DFT results

With r²SCAN, we obtain for Sr3Ac2Ge4 (P21/c) a magnetic moment of 0.00 μB per formula unit.